Computed values

r²SCAN+U predicts that SrCaMn2O6 [Pmn21] has a unit-cell volume of 213.4 Å³ and a number of formula units Z of 2. r²SCAN+U predicts that rhombohedral Fe$_3$VP$_6$O$_{24}$ [R3] has a unit-cell volume (hexagonal axes, 102 atoms) of 1329 Å³. r2SCAN predicts that Y2MgRh4Sn3 [P-4m2] has a unit-cell volume (Z = 1) of 203.6 Å³. rev-vdW-DF2 gives rhombohedral PbSiAsSb [R3m] a unit-cell volume (hexagonal axes, Z = 3) of 402.9 Å³. r²SCAN+rVV10 gives orthorhombic TiTl$_2$O$_3$ [Pnma] a unit-cell volume of 446.9 Å³, a number of formula units Z of 4 and a volume per atom of 18.62 Å³. r2SCAN predicts that BaCaW2O8 [I-4m2] has a unit-cell volume (24 atoms) of 415.0 Å³ and a volume per atom of 17.29 Å³. MACE-MPA-0 (machine-learned potential) predicts that B2 AlPd has a unit-cell volume (2 atoms) of 28.71 Å³. PBEsol predicts that tetragonal Ga$_2$AsSb [I$\bar{4}$2d] has a unit-cell volume of 407.0 Å³ and a number of formula units Z of 4. r2SCAN predicts that trigonal GeSi$_5$C$_6$ [P3m1] has a unit-cell volume (Z = 1) of 127.1 Å³ and a volume per atom of 10.59 Å³. r2SCAN gives cubic CdCu$_4$Zr [F$\bar{4}$3m] a unit-cell volume of 343.0 Å³, a number of atoms in the cell of 24 and a volume per atom of 14.29 Å³. AM05 gives tetragonal InCu$_5$P [P4/mmm] a unit-cell volume of 94.11 Å³ and a number of atoms in the cell of 7. r2SCAN predicts that AgHg2InS4 [I-42m] has a unit-cell volume of 405.1 Å³ and a number of formula units Z of 2. PBEsol predicts that rhombohedral Sn$_5$Al$_6$ [R$\bar{3}$c] has a unit-cell volume (hexagonal axes) of 1632 Å³ and a number of formula units Z of 6. MACE-MPA-0 (machine-learned potential) predicts that orthorhombic Hf$_2$WNbO$_8$ [Immm] has a unit-cell volume of 307.0 Å³ and a number of atoms in the cell of 24. MACE-MPA-0 (machine-learned potential) predicts that LiGaO2 [I-42d] has a unit-cell volume (16 atoms) of 180.6 Å³ and a volume per atom of 11.29 Å³. MACE-MPA-0 (machine-learned potential) predicts that trigonal Be$_5$Cd$_3$S$_4$Se$_4$ [P3m1] has a unit-cell volume (16 atoms) of 320.0 Å³. PBEsol predicts that HfTi5In6 [Immm] has a unit-cell volume (24 atoms) of 452.0 Å³. r²SCAN+rVV10 predicts that hexagonal ZnS has a unit-cell volume of 77.44 Å³ and a number of formula units Z of 2. PBEsol predicts that tetragonal In$_4$CuRh$_3$ [P4/mmm] has a unit-cell volume (8 atoms) of 129.8 Å³. PBEsol gives tetragonal Rb$_4$HCl$_3$ [P4/mmm] a unit-cell volume of 266.9 Å³ and a number of formula units Z of 1. PBEsol gives cubic perovskite SnKI$_3$ a unit-cell volume of 227.4 Å³ and a number of formula units Z of 1. r2SCAN predicts that orthorhombic CuRu$_3$Zr$_4$ [Pmmm] has a unit-cell volume of 138.6 Å³ and a number of atoms in the cell of 8. PBEsol predicts that monoclinic Be$_8$Se$_5$O$_3$ [Cm] has a unit-cell volume (Z = 2) of 405.2 Å³. r²SCAN+rVV10 predicts that tetragonal NiYLa$_2$ [P4mm] has a unit-cell volume of 112.3 Å³, a number of formula units Z of 1 and a volume per atom of 28.07 Å³. r2SCAN predicts that Ta2Se [C2/m] has a unit-cell volume of 443.8 Å³ and a number of atoms in the cell of 24. BEEF-vdW predicts that tetragonal Mg$_3$Au$_4$Mn [I4/mmm] has a unit-cell volume (16 atoms) of 289.8 Å³. r²SCAN+rVV10 gives monoclinic Mo$_2$NbTiYO$_{12}$ [Cm] a unit-cell volume (Z = 2) of 447.8 Å³. PET-MAD-S 1.6 (machine-learned potential) predicts that monoclinic ordered Sn$_{0.25}$Ge$_{0.125}$Si$_{0.625}$ [Pm] has a unit-cell volume of 191.2 Å³ and a number of atoms in the cell of 8. PBEsol gives triclinic CdAuCuGeS$_3$Te [P1] a unit-cell volume of 178.9 Å³ and a number of atoms in the cell of 8. r2SCAN gives TiPd [P21/m] a unit-cell volume (Z = 2) of 62.02 Å³. r2SCAN predicts that triclinic BaPbSiO$_6$Se [P1] has a unit-cell volume (20 atoms) of 327.4 Å³. PBE predicts that InSb-I has a unit-cell volume of 292.3 Å³ and a number of formula units Z of 4.